First-principles data

crystal, symmetry, theory, real part of the dielectric function at 633 nm, imaginary permittivity ε″ at 633 nm
Y3Ag5Al6, Immm, DFT (r2SCAN), -6.9, 22
TcRu, #187, DFT (r2SCAN), 11, 49
MgRu2Al3, #123, DFT (r2SCAN), 9.5, 19
CuGa6, #63, DFT (r2SCAN), -40, 33
PaCuGeO, #129, DFT (r2SCAN), -5.6, 17
Ac2GeTe, #166, r2SCAN+rVV10, 5.6, 7.4
La4PdGe, Pmmn, DFT (r2SCAN), -1.8, 20
Pt9Si2Sb, #123, DFT (r2SCAN), 33, 28
ScRhIrZn, #216, DFT (r2SCAN), -2.8, 17
Ta2NbFe3, P4/mmm, DFT (r2SCAN), 3.5, 23
La2Pd6Si3, #189, DFT (r2SCAN), -0.55, 18
LaPt2Al9, #141, DFT (r2SCAN), -6.8, 27